Simulation summary

crystal  space group  functional  CIELAB lightness  CIELAB red-green coordinate a*  CIELAB b* (+ yellow, − blue)  chroma (C*ab)
Ag5Zr3  P4/mmm  r2SCAN  86  0.00  6  6